Computed values

At the LDA level, Si4 Ti1 W1 in #22 shows a cell volume V of 320.8 Å³ and a number of atoms in the cell of 24.
At the GGA-PBEsol level, Cr4 Nb1 Ta1 in #186 shows a unit cell volume of 162.0 Å³ and a number of formula units Z of 2.
According to MACE-MPA-0+D3(BJ) (machine-learned potential), As1 Bi3 P2 in #8 has a volume of the unit cell (Z = 2) of 318.8 Å³.
At the r²SCAN level, Ga2 La1 Sr1 Zn2 in #164 shows a cell volume (Z = 1) of 144.7 Å³ and a volume per atom of 24.11 Å³.
At the GGA-PBEsol level, C1 Nb1 Ru1 Ta1 in #187 shows a unit cell volume (Z = 2) of 108.2 Å³ and a volume per atom of 13.53 Å³.
At the r2SCAN+rVV10 level, Ag2 As2 Ba5 S1 in #12 shows a unit-cell volume (Z = 2) of 741.0 Å³.
According to LDA, B2 C8 Hg1 N8 in #164 has a cell volume (Z = 1) of 298.0 Å³.
At the PBE+U level, Mn2 O8 Se3 in #15 shows a volume of the unit cell of 866.3 Å³ and a number of formula units Z of 4.
According to r2SCAN+rVV10, NaRh2P2 in Pnma has a unit cell volume (20 atoms) of 367.2 Å³.
At the r²SCAN level, Bi1 In3 in #225 shows a volume of the unit cell (16 atoms) of 458.5 Å³ and a volume per atom of 28.66 Å³.
According to PET-OMat-S+D3(BJ) (machine-learned potential), Al1 Au1 Cd2 S4 in #121 has a volume of the unit cell of 363.9 Å³ and a number of atoms in the cell of 16.
At the r²SCAN level, Au1 V2 in #139 shows a volume of the unit cell of 87.83 Å³ and a number of formula units Z of 2.